DFT results

We ran r2SCAN on tetragonal LiLa2CuO2Se2 in P-4m2, No. 115 (at the lattice parameters of LiLa2CuO2S2) and found that its computed band gap Eg is 2.3 eV.
When tetragonal Rb2ThBr5Cl in I4mm, No. 107 is calculated with HSE06, the computed band gap Eg is 5.2 eV.
When orthorhombic Be5O4F2 in Amm2, No. 38 is calculated with HSE06, the computed band gap Eg is 7.3 eV.
When BaSrNH in Cm is calculated with optB88-vdW, the computed band gap Eg is 1.9 eV.
We ran DD-r2SCANH with spin-orbit coupling on margarosanite (Ca2PbSi3O9) and found that its computed band gap Eg is 7.0 eV.
We ran HISS on alpha-oxygen in C2/m, No. 12 (-1% uniaxial deformation along [010]) and found that its computed band gap Eg is 5.5 eV.
We ran HSE06 on monoclinic Na2SrThTe4 in P2/m, No. 10 and found that its computed band gap Eg is 1.9 eV.
When orthorhombic Pr2Cu2O5 in Pbam, No. 55 is calculated with r2SCAN (remark: 4f levels left out), the computed band gap Eg is 0.9 eV.
When a (001) slab of monoclinic In2ZrCl6 in C2/m, No. 12 (22.9 Å thick film) is calculated with HSE06 (remark: doubtful: the cell may not be fully relaxed), the computed band gap Eg is 3.4 eV.
When SrCu2O3 in Cmmm is calculated with r2SCAN, the computed band gap Eg is 1.0 eV.
When orthorhombic CsRbCu2SSe in Amm2, No. 38 (m/n superlattice, m = 1, n = 1) is calculated with HSE06, the computed band gap Eg is 2.7 eV.
When monoclinic CdZn2Te3 in Cc, No. 9 is calculated with r2SCAN+rVV10, the computed band gap Eg is 1.6 eV.